Calculated properties

Task: estimate the DFT-r2SCAN result for rubidium cerium uranium oxide (Rb2CeU3O12) [R-3m].
Answer: energy separation between the two highest valence bands 0.01 eV

Task: estimate the DFT-r2SCAN result for RhGeTe [P21/c].
Answer: energy separation between the two highest valence bands 0.15 eV